Calculated properties

MgCaSiS4 (Pnma) was studied in r2SCAN+U ΔSCF, scaled to measurement, where its estimated lowest 4f→5d absorption energy of Ce³⁺ equals 2.78 eV.